Simulation summary

PBEsol predicts that AlPt3 (space group Pm-3m) has a unit cell volume of 58.09 Å³ and a number of atoms in the cell of 4.

PET-OMat-S (machine-learned potential) gives SnAuSb2 (space group Cmmm) a unit cell volume of 213.5 Å³ and a number of atoms in the cell of 8.

HSE06+D3 predicts that HgF (space group I4/mmm) has a unit cell volume (8 atoms) of 153.8 Å³.

rVV10 gives MgNaF3 (space group Pnma) a unit cell volume of 229.0 Å³ and a number of atoms in the cell of 20.